DFT results

r2SCAN+rVV10 gives KZnAs (potassium zinc arsenide) (space group #198) a unit-cell volume of 307.3 Å³ and a number of formula units Z of 4.
HSE06 predicts that NaAcPo2 (space group #166) has a unit-cell volume (hexagonal axes) of 474.1 Å³ and a number of atoms in the cell of 12.
r2SCAN gives Sc6SeS5 (space group #164) a unit-cell volume of 217.4 Å³ and a number of formula units Z of 1.
r2SCAN+D3(BJ)-ATM gives the Mg-Sc-Sn compound MgScSn2 (space group #123) a unit-cell volume (4 atoms) of 89.36 Å³.
r2SCAN predicts that the Pt-Pd-Zn compound PtPdZn4 (space group #12) has a unit-cell volume (Z = 2) of 168.2 Å³.
HSE06+D3 gives RhClIBr (space group #5) a unit-cell volume of 449.7 Å³ and a number of atoms in the cell of 16.
PET-OMat-S (machine-learned potential) gives Cu2Ni (space group I4/mmm) a unit-cell volume (6 atoms) of 68.20 Å³.
PBEsol predicts that the Mg-Ti-Rh compound Mg3TiRh4 (space group #123) has a unit-cell volume (8 atoms) of 115.5 Å³.